First-principles data

Formula & Space group & Functional & Result \\
\hline
TaCoNiAl & No. 216 & PET-OMat-S (machine-learned potential) & volume of the unit cell 211.8 Å³; number of formula units Z 4; volume per atom 13.24 Å³ \\
Ni2Au3Zn2Ga & P4/mmm & DFT (r2SCAN) & volume of the conventional unit cell 113.2 Å³; number of formula units Z 1; volume per atom 14.15 Å³ \\
Ca$_2$RhPt$_3$ & No. 166 & rev-vdW-DF2 & cell volume V (hexagonal axes) 330.4 Å³; number of formula units Z 3 \\
In4GaN5 & Imm2 & GFN1-xTB (tight binding) & unit cell volume 326.2 Å³; number of formula units Z 2 \\
ScRhCd$_4$ & No. 216 & PET-OMAD-S (machine-learned potential) & cell volume V (24 atoms) 451.2 Å³ \\
Ba$_2$N$_2$I & No. 15 & DFT (r2SCAN) & volume of the unit cell (Z = 4) 546.0 Å³; volume per atom 27.30 Å³ \\
TiMoN & No. 129 & DFT (r2SCAN) & cell volume V 70.74 Å³; number of atoms in the cell 6 \\
paraelectric cesium dihydrogen phosphate & - & DFT-PBEsol & cell volume V (16 atoms) 231.5 Å³; volume per atom 14.47 Å³ \\
Sb$_2$S$_3$ (antimony trisulfide) & No. 166 & DFT (LDA) & unit cell volume (hexagonal axes, Z = 3) 341.2 Å³; volume per atom 22.75 Å³ \\
Sn$_2$CuO$_2$Cl$_2$ & No. 12 & rVV10 & unit cell volume (Z = 2) 268.8 Å³ \\
orthorhombic Cd3SSeTe & Imm2, no. 44 & DFT-PBE & unit cell volume 366.2 Å³; number of atoms in the cell 12 \\
Mg$_2$Ag$_3$Au$_3$ & No. 71 & DFT (r2SCAN) & volume of the conventional unit cell 280.3 Å³; number of atoms in the cell 16 \\
Ba$_2$Se$_3$S & No. 1 & PET-MAD-S 1.6 (machine-learned potential) & volume of the unit cell 196.3 Å³; number of atoms in the cell 6; volume per atom 32.72 Å³ \\
Co$_3$Si$_3$Ge & No. 8 & DFT (r2SCAN) & conventional cell volume 177.6 Å³; number of formula units Z 2 \\
rock-salt sodium fluoride & - & revPBE & unit cell volume 110.1 Å³; number of atoms in the cell 8 \\
CaSO$_4$ (calcium sulfate) & No. 180 & r²SCAN+rVV10 & volume of the conventional unit cell 262.3 Å³; number of formula units Z 3 \\
α-V2O5 & Pmmn & PBE+D3(BJ) & cell volume V (14 atoms) 181.0 Å³ \\
TiRu$_2$Al$_3$ & No. 123 & HISS & volume of the unit cell 84.18 Å³; number of atoms in the cell 6; volume per atom 14.03 Å³ \\
FeSi-type chromium monosilicide & - & MACE-MPA-0 (machine-learned potential) & volume of the unit cell 100.3 Å³; number of formula units Z 4; volume per atom 12.53 Å³ \\
Ta$_2$Mo$_3$C$_2$N$_3$ & No. 156 & DFT-PBEsol & cell volume V 103.4 Å³; number of atoms in the cell 10 \\
PbSn$_4$S$_5$ & No. 139 & DFT (LDA) & unit cell volume (Z = 2) 467.8 Å³ \\
SrCa3Hg2Sn2 & P-4m2 & BLYP & cell volume V 248.3 Å³; number of formula units Z 1 \\
Tl2NpI4Br2 & C2/m & r²SCAN+U & cell volume 751.0 Å³; number of atoms in the cell 18 \\
MgAu$_2$F$_8$ & No. 12 & rVV10 & conventional cell volume 309.9 Å³; number of atoms in the cell 22 \\
LaCrH$_6$ & No. 166 & TM & cell volume V (hexagonal axes) 219.6 Å³; number of atoms in the cell 24 \\
Pb2TiSnO6 & P4/mmm & DFT-PBEsol & unit cell volume (Z = 1) 128.1 Å³ \\
Cs2K3AuP2 & P63/mmc & r²SCAN+rVV10 & volume of the conventional unit cell 559.0 Å³; number of atoms in the cell 16; volume per atom 34.94 Å³ \\
MgCdZn2Te2S2 & P2 & r²SCAN+D3(BJ) & unit-cell volume 206.2 Å³; number of formula units Z 1 \\
BeZrI$_6$ & No. 8 & DFT (r2SCAN) & unit cell volume 657.8 Å³; number of formula units Z 2; volume per atom 41.11 Å³ \\
Ba$_4$Ga$_4$SnSe$_{12}$ & No. 114 & DFT-PBEsol & unit-cell volume 1189 Å³; number of atoms in the cell 42 \\
half-Heusler ScRhTe & - & hybrid DFT (HSE06) & unit cell volume 244.7 Å³; number of formula units Z 4 \\
Rb$_3$Sc$_3$HfSe$_8$ & No. 166 & r²SCAN+rVV10 & unit cell volume (hexagonal axes, 45 atoms) 1275 Å³ \\